According to optB88-vdW, Ca4Bi2O in I4/mmm has a cell volume per atom of 27.0 A^3/atom. According to rSCAN, IrRbSe2 in P-3m1 has a cell volume per atom of 24.4 A^3/atom. According to r2SCAN+rVV10, Hg3As4O12Cl2 in R-3 has a cell volume per atom of 16.5 A^3/atom. At the DFT (r2SCAN) level, Zn2Cu4Ca3 in C2/m shows a cell volume per atom of 19.6 A^3/atom.